DFT-HSE06 gives Y3Si2O6Cl5 (C2/m) a computed E_g (direct) of 6.19 eV and a bandgap calculated with spin–orbit coupling (SOC) of 6.13 eV. DFT-HSE06 gives the Pd-Tl compound Pd2Tl3 (No. 164) (-2.4% isotropic strain within the (10-10) plane) a wavenumber of the lowest-lying optical phonon at the Brillouin zone centre (negative if imaginary) of 50.91 cm⁻¹. DFT-r2SCAN predicts that a Sc3Ti gate electrode on HfSiO4 (remark: a learned potential made the glass) has a Φ_m of the separated electrode of 3.000 eV and a W_sep (unrelaxed) of 3.591 J/m2. DFT-r2SCAN predicts that the Mg-Rh-Ag compound Mg4Rh2Ag3 (No. 164) has a real part of the dielectric function at 633 nm of -10 and a dielectric loss factor ε″ at 633 nm wavelength of 11. DFT-HSE06 gives Ruddlesden-Popper Sr2SnO4 (I4/mmm) (-1% uniaxial strain along [110]) a mean atomic volume of 14.8 Å³/atom. r2SCAN+rVV10 predicts that the Sr-La-Pt compound SrLaPt (No. 59) has a La 5d PDOS per atom integrated over occupied states of 2.1, a lanthanum 5d band centre (filled states only, Fermi level at zero) of -2.37 eV, a La 4f PDOS per atom integrated over occupied states of 0.2, a lanthanum 4f band centre (filled states only, Fermi level at zero) of -2.76 eV, a Pt 5d PDOS per atom integrated over occupied states of 9.1 and a platinum 5d band centre (filled states only, Fermi level at zero) of -3.61 eV. DFT-r2SCAN predicts that Sc2Se3 (scandium(III) selenide) (No. 148) has a B/G of 1.59, a P-wave velocity V_P of 4.76 km s⁻¹, a transverse wave speed c_T of 2.78 km s⁻¹, a mean sound velocity v_m of 3.09 km s⁻¹, a T_Debye of 316 K and a minimum lattice thermal conductivity κ_min of 0.68 W/mK. r2SCAN + SOC predicts that AsCdGaS (No. 160) (remark: The undoped crystal's own electrons and holes change the coefficient by 10 μV/K or more up to 10¹⁸ per cm³ at 900 K, and the second set's often at heavier doping and lower temperature too. Those values hang on the gap, and on giving electrons and holes the same relaxation time. r2SCAN usually makes a gap too narrow. HSE06 gives these bands a gap of 1.30 eV) has a Seebeck tensor component S_aa at 600 K without doping of -477 μV K⁻¹, a Seebeck tensor component S_aa at 900 K without doping of -326 μV K⁻¹, an intrinsic c-axis thermopower at 600 K of -748 μV K⁻¹ and an intrinsic c-axis thermopower at 900 K of -514 μV K⁻¹. DFT-r2SCAN gives the (001) surface of Ca3Al2As4 (C2/c) (ending in half a plane of Ca over Al, from the bulk band edges) a surface ionisation energy of 3.81 eV. DFT-r2SCAN predicts that a (110)-oriented surface of Nb-Mo-Ru compound Nb5Mo4Ru (No. 123) (t_film = 6.8 Å) has an average distance from each atom to its closest neighbor of 2.698 Å, a separation of the film's two opposite outermost atomic planes of 4.532 Å and a shortest nearest-neighbor distance of 2.565 Å. MACE-MPA-0 (machine-learned potential) gives Nb3B4 (niobium boride) (No. 71) (-2.4% isotropic strain within the (100) plane) an E(ε) − E(0) of 24.91 meV/atom and a mean in-plane stress σ_∥ (positive = tensile) of -16.42 GPa. PET-OMat-S (machine-learned potential) predicts that CaMgGe (calcium magnesium germanide) (No. 129) has a Hill shear modulus of 31.89 GPa, a Young's modulus (Voigt–Reuss–Hill average) of 76.76 GPa, an elastic stiffness coefficient c11 of 91.76 GPa, an elastic stiffness coefficient c12 of 10.27 GPa, an elastic stiffness coefficient c13 of 27.17 GPa and an elastic stiffness coefficient c33 of 75.57 GPa. r2SCAN+D3(BJ)-ATM predicts that a C dopant on a N site (CN) (site 3 of 7) in YSc5InN7 (yttrium scandium indium nitride) (No. 8) (1 out of 28) (remark: doubtful: the moment doesn't fit the electron count, so bands are partly filled on this k-mesh) has a computed maximum bandgap in the neighbourhood of the Fermi energy of 0.744 eV and a computed HOMO-LUMO energy gap ΔE_HL of 0.000 eV. PBEsol on HSE06 bands + SOC gives HfSnS4 (hafnium tin sulfide) (No. 164) (+0.5% isotropic strain within the (0001) plane) (remark: doubtful) a μ_p normal to the strained plane at 300 K of 29.09 cm² V⁻¹ s⁻¹. DFT-r2SCAN gives In substituting for Ge or Si at the Ti5Si3(0001)/Si0.5Ge0.5(111) interface (at a coverage of 1.88 × 10¹⁴ atoms cm⁻²) (remark: another sort of site lies lower; an idealized interface; this method failed its lab check) a Schottky barrier height for electrons, φ_Bn of 0.53 eV and a Φ_Bp of 0.07 eV. DFT-r2SCAN gives the V-Co-Pt compound V3Co2Pt (No. 123) (using the V3Rh2Pt cell parameters) an elastic stiffness coefficient c33 of 268.8 GPa, an elastic stiffness coefficient c44 of 84.99 GPa, a Poisson's ratio (Voigt–Reuss–Hill average) of 0.304, a speed of sound (longitudinal, polycrystalline) of 5.151 km s⁻¹, a polycrystalline shear wave velocity of 2.731 km s⁻¹ and a Debye temperature from elastic constants of 380.7 K.